PET-MAD-S 1.6 (machine-learned potential) predicts that orthorhombic HgCd2STe2 [Imm2] has a volume of the unit cell of 382.6 Å³, a number of atoms in the cell of 12 and a volume per atom of 31.88 Å³. r2SCAN+U predicts that AgCoTeO6 [Cc] has a unit cell volume (Z = 4) of 417.6 Å³.